Task: estimate the r2SCAN+rVV10 result for C<sub>12</sub>H<sub>17</sub>PS [P1, #1].
Answer: energy of formation -0.11 eV/atom

Q: What does PBEsol give for Cu<sub>2</sub>CdSnSe<sub>4</sub> [Pmm2, #25]?
A: The energy of formation is -0.31 eV/atom.

Task: estimate the r2SCAN result for K<sub>4</sub>Sc<sub>3</sub>RuO<sub>8</sub> [R-3m, #166].
Answer: energy of formation -2.56 eV/atom

Q: What does r2SCAN give for La<sub>2</sub>RhGa<sub>5</sub> [Cmcm, #63]?
A: The energy of formation is -0.70 eV/atom.

Q: What does r2SCAN give for Ag2Ru2O7 [C2/m]?
A: The energy of formation is -0.70 eV/atom.

Q: What does PET-MAD-S 1.6 (machine-learned potential) give for V<sub>4</sub>Rh [C2/m, #12]?
A: The energy of formation is -0.25 eV/atom.

Task: estimate the r2SCAN result for Ge2MoN4 [P21/m].
Answer: energy of formation -0.07 eV/atom

Task: estimate the PBEsol result for NaGaSi [P6<sub>3</sub>/mmc, #194].
Answer: energy of formation -0.06 eV/atom

Task: estimate the r2SCAN result for Sc<sub>2</sub>InO [P6<sub>3</sub>/mmc, #194].
Answer: energy of formation -1.82 eV/atom

Q: What does r2SCAN give for SrLaAgIn [F-43m, #216]?
A: The energy of formation is -0.43 eV/atom.

Task: estimate the HSE06 result for livingstonite (HgSb<sub>4</sub>S<sub>8</sub>).
Answer: energy of formation -0.24 eV/atom

Q: What does r2SCAN+rVV10 give for Rb<sub>2</sub>AmCl<sub>5</sub> [Pnma, #62]?
A: The energy of formation is -2.42 eV/atom.

Task: estimate the r2SCAN+U+rVV10 result for NaTl<sub>2</sub>VCl<sub>6</sub> [C2/m, #12].
Answer: energy of formation -1.49 eV/atom

Task: estimate the PET-OMAD-S (machine-learned potential) result for Ga3NSbAs [Cc].
Answer: energy of formation -0.13 eV/atom

Q: What does r2SCAN+rVV10 give for K<sub>4</sub>TlLa<sub>3</sub>S<sub>8</sub> [R-3m, #166]?
A: The energy of formation is -1.80 eV/atom.

Task: estimate the r2SCAN+rVV10 result for Ni<sub>3</sub>RhTe<sub>8</sub> [C2/m, #12].
Answer: energy of formation -0.30 eV/atom